Calculated properties

formula, space group, functional, lattice vibrational free energy at 50 K [meV/atom], lattice vibrational free energy at 100 K [meV/atom], lattice vibrational free energy at 200 K [meV/atom], lattice vibrational free energy at 298 K [meV/atom], lattice vibrational free energy at 600 K [meV/atom], lattice vibrational free energy at 1000 K [meV/atom]
intermetallic YbCuAl2, "R-3m, no. 166", DFT (r2SCAN), 33, 29, 11, -18, -150, -384
BaSrNF, "R3m, no. 160", DFT (r2SCAN), 33, 28, 9, -21, -155, -392
Tl2CdSnTe4, I-42m, r2SCAN+rVV10, 12, 1, -38, -88, -286, -609
calcium nickel oxide (Ca6Ni5O15), "P2_1, no. 4", r2SCAN+U, 67, 66, 58, 43, -38, -202
cesium palladium selenide (Cs2Pd3Se4), "Fmmm, no. 69", r2SCAN+rVV10, 22, 16, -11, -50, -211, -484
tetragonal lanthanum vanadate, -, DFT (r2SCAN), 68, 66, 56, 37, -54, -230
Bi(BF4)3, P63/m, DFT (r2SCAN), 80, 77, 65, 46, -47, -222
MgMo2O7, P21/c, DFT (r2SCAN), 74, 71, 60, 41, -50, -226
α-silver metavanadate, -, DFT (r2SCAN), 62, 58, 42, 18, -91, -292
titanium copper phosphide (TiCu2P), "I4_1/amd, no. 141", DFT (r2SCAN), 41, 38, 25, 2, -110, -318
zirconium(IV) nitride, "Pnma, no. 62", DFT (r2SCAN), 69, 67, 59, 44, -39, -203
lanthanum yttrium scandium sulfide (La2YScS6), "P2_1/c, no. 14", DFT (r2SCAN), 34, 31, 13, -15, -144, -374
CrTiWO6, P42nm, r2SCAN+U, 74, 73, 66, 53, -22, -177
AgHg3SbO6, "R-3c, no. 167", DFT (r2SCAN), 51, 46, 26, -1, -125, -345
LiMgAl3H12, P21/c, DFT (r2SCAN), 150, 149, 143, 132, 75, -43
CoFeAlO4, P4122, r2SCAN+U, 74, 74, 68, 55, -17, -168
sodium magnesium arsenide (NaMgAs), "P4/nmm, no. 129", DFT (r2SCAN), 31, 27, 8, -22, -157, -395
niobium iridium silicide (NbIrSi), "Pnma, no. 62", DFT (r2SCAN), 43, 41, 27, 4, -108, -315
intermetallic VSn2, "Fddd, no. 70", DFT (r2SCAN), 25, 20, -3, -38, -188, -446
lithium calcium aluminum nitride (LiCaAlN2), "P2_1/c, no. 14", DFT (r2SCAN), 78, 77, 72, 61, -8, -153
magnesium platinum scandium oxide (MgPtSc2O6), "R-3, no. 148", DFT (r2SCAN), 72, 71, 64, 51, -25, -181
Sr2MgBi2, Cmc21, r2SCAN+rVV10, 19, 11, -19, -61, -233, -520
scandium chromium nitride (ScCrN2), "R-3m, no. 166", DFT (r2SCAN), 76, 76, 71, 60, -8, -154
Tm(SeO3)Cl, Pnma, DFT (r2SCAN), 57, 54, 39, 16, -92, -292